Computed values

Calculations on roquesite (InCuS2) with r²SCAN yield a magnetic moment per formula unit of 0.00 μB.